Simulation summary

| Compound | Symmetry | Functional | Result |
|---|---|---|---|
| NiW4Zr9 | #194 | r2SCAN | unscreened intraband plasma energy 1.93 eV; unscreened plasma energy (minimum over polarisation directions) 1.87 eV; energy of the lowest-lying plasmon 18.63 eV; −ε1/ε2 at 633 nm 0.13; absorptance averaged over the solar spectrum in the opaque limit 38 %; visible light transmittance of a 10 nm film 19 % |
| AuHf2Si2 | #127 | r2SCAN | unscreened intraband plasma energy 3.25 eV; unscreened plasma energy (minimum over polarisation directions) 2.90 eV; energy of the lowest-lying plasmon 16.77 eV; absorptance averaged over the solar spectrum in the opaque limit 49 %; visible light transmittance of a 10 nm film 22 %; width of the hyperbolic region 0.00 eV |
| Pd7Ta | #139 | r2SCAN | unscreened intraband plasma energy 3.94 eV; unscreened plasma energy (minimum over polarisation directions) 3.74 eV; energy of the lowest-lying plasmon 8.64 eV; −ε1/ε2 at 633 nm 0.34; absorptance averaged over the solar spectrum in the opaque limit 35 %; visible light transmittance of a 10 nm film 16 % |
| Ti5TaC5 | C2/m | r2SCAN | unscreened intraband plasma energy 3.34 eV; unscreened plasma energy (minimum over polarisation directions) 3.16 eV; energy of the lowest-lying plasmon 22.65 eV; absorptance averaged over the solar spectrum in the opaque limit 48 %; visible light transmittance of a 10 nm film 30 %; width of the hyperbolic region 0.00 eV |
| ordered CaIn0.5Ga0.5 | #123 | r2SCAN | unscreened intraband plasma energy 5.94 eV; unscreened plasma energy (minimum over polarisation directions) 5.54 eV; energy of the lowest-lying plasmon 11.21 eV; −ε1/ε2 at 633 nm 1.0; absorptance averaged over the solar spectrum in the opaque limit 31 %; visible light transmittance of a 10 nm film 41 % |
| Ca2GaIr4Si3 | #115 | r2SCAN | unscreened intraband plasma energy 4.06 eV; unscreened plasma energy (minimum over polarisation directions) 3.06 eV; energy of the lowest-lying plasmon 19.03 eV; −ε1/ε2 at 633 nm 0.09; absorptance averaged over the solar spectrum in the opaque limit 41 %; visible light transmittance of a 10 nm film 28 % |
| MoTa2Ti2 | #12 | r2SCAN | unscreened intraband plasma energy 4.79 eV; unscreened plasma energy (minimum over polarisation directions) 3.93 eV; energy of the lowest-lying plasmon 14.35 eV; −ε1/ε2 at 633 nm 0.14; absorptance averaged over the solar spectrum in the opaque limit 38 %; visible light transmittance of a 10 nm film 24 % |
| MgPdSc | #107 | r2SCAN | unscreened intraband plasma energy 3.71 eV; unscreened plasma energy (minimum over polarisation directions) 2.23 eV; energy of the lowest-lying plasmon 12.32 eV; −ε1/ε2 at 633 nm 0.31; absorptance averaged over the solar spectrum in the opaque limit 43 %; visible light transmittance of a 10 nm film 35 % |
| La2Ni5Ga3 | Ibam | r2SCAN | unscreened intraband plasma energy 3.00 eV; unscreened plasma energy (minimum over polarisation directions) 2.66 eV; energy of the lowest-lying plasmon 13.32 eV; −ε1/ε2 at 633 nm 0.41; absorptance averaged over the solar spectrum in the opaque limit 37 %; visible light transmittance of a 10 nm film 27 % |
| AsCoSn | #14 | r2SCAN | unscreened intraband plasma energy 3.22 eV; unscreened plasma energy (minimum over polarisation directions) 2.40 eV; energy of the lowest-lying plasmon 17.47 eV; absorptance averaged over the solar spectrum in the opaque limit 44 %; visible light transmittance of a 10 nm film 18 %; width of the hyperbolic region 0.00 eV |
| MnNi3 | #65 | r2SCAN | unscreened intraband plasma energy 6.37 eV; unscreened plasma energy (minimum over polarisation directions) 6.23 eV; energy of the lowest-lying plasmon 7.38 eV; −ε1/ε2 at 633 nm 0.27; absorptance averaged over the solar spectrum in the opaque limit 35 %; visible light transmittance of a 10 nm film 24 % |
| HfInS2 | #160 | r2SCAN | unscreened intraband plasma energy 3.96 eV; unscreened plasma energy (minimum over polarisation directions) 1.48 eV; energy of the lowest-lying plasmon 2.11 eV; extent of the optically clear region above the plasmon energy 0.00 eV; absorptance averaged over the solar spectrum in the opaque limit 52 %; visible light transmittance of a 10 nm film 81 % |
| MgPd4Pt2 | #12 | r2SCAN | unscreened intraband plasma energy 3.58 eV; unscreened plasma energy (minimum over polarisation directions) 3.25 eV; energy of the lowest-lying plasmon 22.76 eV; −ε1/ε2 at 633 nm 0.79; absorptance averaged over the solar spectrum in the opaque limit 28 %; visible light transmittance of a 10 nm film 21 % |
| AgAu3Zn2 | #65 | r2SCAN | unscreened intraband plasma energy 8.23 eV; unscreened plasma energy (minimum over polarisation directions) 7.78 eV; −ε1/ε2 at 633 nm 2.4; absorptance averaged over the solar spectrum in the opaque limit 17 %; visible light transmittance of a 10 nm film 39 %; width of the hyperbolic region 0.00 eV |
| MnNiRhAl | F-43m | r2SCAN | unscreened intraband plasma energy 5.60 eV; energy of the lowest-lying plasmon 16.51 eV; −ε1/ε2 at 633 nm 0.09; absorptance averaged over the solar spectrum in the opaque limit 44 %; visible light transmittance of a 10 nm film 33 %; average interband ε₂ between 800 and 2500 nm 16 |
| Ga2TiZn | #123 | r2SCAN | unscreened intraband plasma energy 5.33 eV; unscreened plasma energy (minimum over polarisation directions) 5.22 eV; energy of the lowest-lying plasmon 15.28 eV; absorptance averaged over the solar spectrum in the opaque limit 47 %; visible light transmittance of a 10 nm film 17 %; width of the hyperbolic region 0.00 eV |
| CoGa12Zr4 | #229 | r2SCAN | unscreened intraband plasma energy 4.56 eV; energy of the lowest-lying plasmon 15.23 eV; −ε1/ε2 at 633 nm 0.11; absorptance averaged over the solar spectrum in the opaque limit 36 %; visible light transmittance of a 10 nm film 23 %; average interband ε₂ between 800 and 2500 nm 48 |
| Ni2PdTa | #139 | r2SCAN | unscreened intraband plasma energy 4.46 eV; unscreened plasma energy (minimum over polarisation directions) 4.11 eV; energy of the lowest-lying plasmon 15.27 eV; onset of interband transitions 0.47 eV; absorptance averaged over the solar spectrum in the opaque limit 45 %; visible light transmittance of a 10 nm film 14 % |
| GaNi2P | #14 | r2SCAN | unscreened intraband plasma energy 3.97 eV; unscreened plasma energy (minimum over polarisation directions) 3.62 eV; energy of the lowest-lying plasmon 20.13 eV; absorptance averaged over the solar spectrum in the opaque limit 44 %; visible light transmittance of a 10 nm film 24 %; width of the hyperbolic region 0.00 eV |
| Au2Mg5Sn2 | #64 | r2SCAN | unscreened intraband plasma energy 4.39 eV; unscreened plasma energy (minimum over polarisation directions) 3.90 eV; energy of the lowest-lying plasmon 11.23 eV; −ε1/ε2 at 633 nm 0.96; absorptance averaged over the solar spectrum in the opaque limit 23 %; visible light transmittance of a 10 nm film 17 % |
| AsLaRh | #187 | r2SCAN | unscreened intraband plasma energy 4.25 eV; unscreened plasma energy (minimum over polarisation directions) 2.20 eV; energy of the lowest-lying plasmon 13.34 eV; −ε1/ε2 at 633 nm 0.09; absorptance averaged over the solar spectrum in the opaque limit 48 %; visible light transmittance of a 10 nm film 34 % |
| AuCa2Zn | #11 | r2SCAN | unscreened intraband plasma energy 4.61 eV; unscreened plasma energy (minimum over polarisation directions) 3.54 eV; energy of the lowest-lying plasmon 4.13 eV; extent of the optically clear region above the plasmon energy 0.00 eV; −ε1/ε2 at 633 nm 1.5; absorptance averaged over the solar spectrum in the opaque limit 29 % |
| AlMg4Pd | #97 | r2SCAN | unscreened intraband plasma energy 5.85 eV; unscreened plasma energy (minimum over polarisation directions) 5.61 eV; energy of the lowest-lying plasmon 11.90 eV; −ε1/ε2 at 633 nm 1.2; absorptance averaged over the solar spectrum in the opaque limit 22 %; visible light transmittance of a 10 nm film 26 % |
| Pd3Zn3Al | R-3m | r2SCAN | unscreened intraband plasma energy 4.99 eV; unscreened plasma energy (minimum over polarisation directions) 4.90 eV; energy of the lowest-lying plasmon 12.85 eV; −ε1/ε2 at 633 nm 1.8; absorptance averaged over the solar spectrum in the opaque limit 25 %; visible light transmittance of a 10 nm film 46 % |
| Ge2Ir4Si2Zr3 | #71 | r2SCAN | unscreened intraband plasma energy 3.42 eV; unscreened plasma energy (minimum over polarisation directions) 2.56 eV; energy of the lowest-lying plasmon 20.96 eV; absorptance averaged over the solar spectrum in the opaque limit 49 %; visible light transmittance of a 10 nm film 24 %; width of the hyperbolic region 0.00 eV |
| BaGa3Ni | #107 | r2SCAN | unscreened intraband plasma energy 4.86 eV; unscreened plasma energy (minimum over polarisation directions) 4.07 eV; energy of the lowest-lying plasmon 11.79 eV; −ε1/ε2 at 633 nm 0.47; absorptance averaged over the solar spectrum in the opaque limit 38 %; visible light transmittance of a 10 nm film 32 % |
| In6Pd2Rh | #164 | r2SCAN | unscreened intraband plasma energy 7.33 eV; unscreened plasma energy (minimum over polarisation directions) 7.14 eV; energy of the lowest-lying plasmon 12.44 eV; −ε1/ε2 at 633 nm 1.1; absorptance averaged over the solar spectrum in the opaque limit 25 %; visible light transmittance of a 10 nm film 39 % |
| Ir4P4Sc3 | #71 | r2SCAN | unscreened intraband plasma energy 3.35 eV; unscreened plasma energy (minimum over polarisation directions) 2.06 eV; energy of the lowest-lying plasmon 21.63 eV; absorptance averaged over the solar spectrum in the opaque limit 52 %; visible light transmittance of a 10 nm film 28 %; width of the hyperbolic region 0.00 eV |
| Sr2Pd3AuZn4 | P-4m2 | r2SCAN | unscreened intraband plasma energy 4.40 eV; unscreened plasma energy (minimum over polarisation directions) 2.84 eV; energy of the lowest-lying plasmon 10.25 eV; −ε1/ε2 at 633 nm 1.0; absorptance averaged over the solar spectrum in the opaque limit 29 %; visible light transmittance of a 10 nm film 37 % |
| CoTiV | #63 | r2SCAN | unscreened intraband plasma energy 3.87 eV; unscreened plasma energy (minimum over polarisation directions) 2.80 eV; energy of the lowest-lying plasmon 16.76 eV; absorptance averaged over the solar spectrum in the opaque limit 41 %; visible light transmittance of a 10 nm film 17 %; width of the hyperbolic region 0.00 eV |
| NbO | Pm-3m | r2SCAN | unscreened intraband plasma energy 5.38 eV; energy of the lowest-lying plasmon 6.78 eV; −ε1/ε2 at 633 nm 0.05; absorptance averaged over the solar spectrum in the opaque limit 42 %; visible light transmittance of a 10 nm film 22 %; average interband ε₂ between 800 and 2500 nm 20 |
| ordered W5Ge0.5Si2.5 | #97 | r2SCAN | unscreened intraband plasma energy 3.45 eV; unscreened plasma energy (minimum over polarisation directions) 3.35 eV; energy of the lowest-lying plasmon 23.05 eV; −ε1/ε2 at 633 nm 0.01; absorptance averaged over the solar spectrum in the opaque limit 39 %; visible light transmittance of a 10 nm film 21 % |